Simulation summary

## MoGeSi (space group Fdd2)
PBEsol+DMFT results
electronic specific-heat coefficient γ: 1.464 mJ/(mol K²)

## orthorhombic FeIr3 (space group Cmcm), -1% (001) biaxial strain
PBEsol+DMFT results
electronic specific-heat coefficient γ: 16.732 mJ/(mol K²)

## orthorhombic Pt2PdCo3 (space group Amm2)
PBEsol+DMFT results
electronic specific-heat coefficient γ: 136.26 mJ/(mol K²)

## rhombohedral CuFe3Si4 (space group R3)
PBEsol+DMFT results
electronic specific-heat coefficient γ: 34.984 mJ/(mol K²)

## tetragonal Pt2Nb (space group I4/mmm)
PBEsol+DMFT results
electronic specific-heat coefficient γ: 3.834 mJ/(mol K²)

## PtCo3 (space group Pm-3m)
PBEsol+DMFT results
electronic specific-heat coefficient γ: 81.36 mJ/(mol K²)

## tetragonal Co8Fe (space group I4/mmm)
PBEsol+DMFT results
electronic specific-heat coefficient γ: 106.11 mJ/(mol K²)

## TaWTi3C5 (space group R3m), on the lattice of ZrWTi3C5
PBEsol+DMFT results
electronic specific-heat coefficient γ: 8.33 mJ/(mol K²)

## VRhNiZn (space group P4mm), (110) surface, 3.8 Å film
PBEsol+DMFT results
electronic specific-heat coefficient γ: 18.852 mJ/(mol K²)

## D022 VPt3 (space group I4/mmm)
PBEsol+DMFT results
electronic specific-heat coefficient γ: 17.040 mJ/(mol K²)

## MoSn2S4Se2 (space group C2/m), -2% biaxial strain in the (001) plane
PBEsol+DMFT results
electronic specific-heat coefficient γ: 52.848 mJ/(mol K²)

## hexagonal WTiAs (space group P-62m)
PBEsol+DMFT results
electronic specific-heat coefficient γ: 2.421 mJ/(mol K²)

## tetragonal Sn4Nb (space group I-42m)
PBEsol+DMFT results
electronic specific-heat coefficient γ: 6.875 mJ/(mol K²)

## orthorhombic PtPd2Ge2 (space group Cmc2_1)
PBEsol+DMFT results
electronic specific-heat coefficient γ: 4.550 mJ/(mol K²)

## tetragonal IrFeSc2 (space group P4/mmm)
PBEsol+DMFT results
electronic specific-heat coefficient γ: 19.828 mJ/(mol K²)

## tetragonal TiHfSi (space group I4/mmm)
PBEsol+DMFT results
electronic specific-heat coefficient γ: 8.313 mJ/(mol K²)

## Ta2W3Ni (space group C2), at 8 GPa
PBEsol+DMFT results
electronic specific-heat coefficient γ: 13.644 mJ/(mol K²)

## MoPt3 (space group Pmmm), (110) surface, 4.5 Å film
PBEsol+DMFT results
electronic specific-heat coefficient γ: 8.656 mJ/(mol K²)

## trigonal Co2ZrP2 (space group P-3m1)
PBEsol+DMFT results
electronic specific-heat coefficient γ: 14.145 mJ/(mol K²)

## monoclinic VTa2CN2 (space group Cm), lattice parameters set to Ta2NbCN2 values
PBEsol+DMFT results
electronic specific-heat coefficient γ: 10.338 mJ/(mol K²)

## monoclinic Pt5Pd (space group C2/m)
PBEsol+DMFT results
electronic specific-heat coefficient γ: 25.164 mJ/(mol K²)

## tetragonal PtCo2(110) surface (space group I4/mmm), 9.3-Å-thick slab
PBEsol+DMFT results
electronic specific-heat coefficient γ: 64.26 mJ/(mol K²)

## tetragonal NbBa2O4(001) surface (space group I4/mmm), 6.6-Å-thick slab
PBEsol+DMFT results
electronic specific-heat coefficient γ: 13.748 mJ/(mol K²)

## dimolybdenum trioxide (Mo2O3), (10-11) slab, around 10 Å in thickness
PBEsol+DMFT results
electronic specific-heat coefficient γ: 7.890 mJ/(mol K²)